Simulation summary

compound & symmetry & functional & result \\
\hline
C$_{12}$H$_{12}$N$_4$S$_2$ & P2$_1$/c & r2SCAN+rVV10 & average net Bader charge per C atom 0.33 e; average net Bader charge per H atom 0.08 e; average net Bader charge per N atom -1.28 e; average net Bader charge per S atom 0.11 e \\
Er2Mg2Ru & I4/mmm & r2SCAN meta-GGA & average net Bader charge per Er atom 1.21 e; average net Bader charge per Mg atom -0.18 e; average net Bader charge per Ru atom -2.05 e \\
Rb2HgIn2I6 & P-1 & r2SCAN+rVV10 & average net Bader charge per Rb atom 0.84 e; average net Bader charge per Hg atom -0.07 e; average net Bader charge per In atom 0.91 e; average net Bader charge per I atom -0.57 e \\
BaZnF4 & I4/mcm & r2SCAN meta-GGA & average net Bader charge per Ba atom 1.73 e; average net Bader charge per Zn atom 1.49 e; average net Bader charge per F atom -0.81 e \\
FePuF$_6$ & P$\bar{1}$ & r2SCAN+U & average net Bader charge per Fe atom 2.14 e; average net Bader charge per Pu atom 2.41 e; average net Bader charge per F atom -0.76 e \\
Cu$_5$PuBr$_{12}$ & C2/m & r2SCAN+U+rVV10 & average net Bader charge per Cu atom 0.73 e; average net Bader charge per Pu atom 2.01 e; average net Bader charge per Br atom -0.47 e \\
Sr$_3$Cu$_2$TaO$_9$ & P$\bar{3}$m1 & r2SCAN meta-GGA & average net Bader charge per Sr atom 1.64 e; average net Bader charge per Cu atom 1.46 e; average net Bader charge per Ta atom 2.92 e; average net Bader charge per O atom -1.19 e \\
V$_7$Au & I4/mmm & r2SCAN meta-GGA & average net Bader charge per V atom 0.27 e; average net Bader charge per Au atom -1.92 e \\
TlGdZnSe$_3$ & Cmcm & r2SCAN+rVV10 & average net Bader charge per Tl atom 0.62 e; average net Bader charge per Gd atom 1.84 e; average net Bader charge per Zn atom 0.70 e; average net Bader charge per Se atom -1.06 e \\
LaInSn$_2$ & P4/mmm & r2SCAN meta-GGA & average net Bader charge per La atom 1.31 e; average net Bader charge per In atom -0.22 e; average net Bader charge per Sn atom -0.54 e \\
orthorhombic copper germanium selenide & Imm2 & r2SCAN meta-GGA & average net Bader charge per Cu atom 0.43 e; average net Bader charge per Ge atom 0.91 e; average net Bader charge per Se atom -0.59 e \\
TiFeIr$_6$ & P4/mmm & r2SCAN meta-GGA & average net Bader charge per Ti atom 1.64 e; average net Bader charge per Fe atom 0.92 e; average net Bader charge per Ir atom -0.43 e \\
CaMgSn & P$\bar{6}$2m & r2SCAN meta-GGA & average net Bader charge per Ca atom 1.36 e; average net Bader charge per Mg atom 1.40 e; average net Bader charge per Sn atom -2.75 e \\
C6H14Cl4N2Pd & P-1 & r2SCAN+rVV10 & average net Bader charge per N atom -1.07 e; average net Bader charge per H atom 0.16 e; average net Bader charge per Pd atom 0.64 e; average net Bader charge per C atom 0.25 e; average net Bader charge per Cl atom -0.56 e \\
Sc$_3$Mg$_3$PtSi$_2$ & P$\bar{6}$2m & r2SCAN meta-GGA & average net Bader charge per Sc atom 1.53 e; average net Bader charge per Mg atom 1.52 e; average net Bader charge per Pt atom -3.88 e; average net Bader charge per Si atom -2.63 e \\
Y$_3$ScZn$_2$ & Pmc2$_1$ & r2SCAN meta-GGA & average net Bader charge per Y atom 1.25 e; average net Bader charge per Sc atom 1.10 e; average net Bader charge per Zn atom -2.42 e \\
K$_4$As$_2$O$_7$ & C2/c & r2SCAN meta-GGA & average net Bader charge per K atom 0.87 e; average net Bader charge per As atom 2.75 e; average net Bader charge per O atom -1.28 e \\
CrF4 & C2/c & r2SCAN+U+rVV10 & average net Bader charge per Cr atom 2.32 e; average net Bader charge per F atom -0.58 e \\
CaPdF$_5$ & C2/c & r2SCAN meta-GGA & average net Bader charge per Ca atom 1.72 e; average net Bader charge per Pd atom 1.65 e; average net Bader charge per F atom -0.67 e \\
Y5RhAg4 & P4/mmm & r2SCAN meta-GGA & average net Bader charge per Y atom 1.60 e; average net Bader charge per Rh atom -1.87 e; average net Bader charge per Ag atom -1.53 e \\
Rb2PbZrSe4 & P2/m & r2SCAN+rVV10 & average net Bader charge per Rb atom 0.79 e; average net Bader charge per Pb atom 0.96 e; average net Bader charge per Zr atom 2.06 e; average net Bader charge per Se atom -1.15 e \\
ordered Hf$_{0.5}$Ti$_{0.5}$O$_2$ & I4$_1$/a & r2SCAN meta-GGA & average net Bader charge per Hf atom 2.77 e; average net Bader charge per Ti atom 2.31 e; average net Bader charge per O atom -1.27 e \\
CuTa2(P2O7)3 & P21/c & r2SCAN+U & average net Bader charge per Cu atom 1.44 e; average net Bader charge per Ta atom 3.18 e; average net Bader charge per P atom 3.91 e; average net Bader charge per O atom -1.49 e \\
Y$_2$TiIr$_4$Si$_3$ & P$\bar{4}$m2 & r2SCAN meta-GGA & average net Bader charge per Y atom 1.80 e; average net Bader charge per Ti atom 1.41 e; average net Bader charge per Ir atom -1.87 e; average net Bader charge per Si atom 0.81 e \\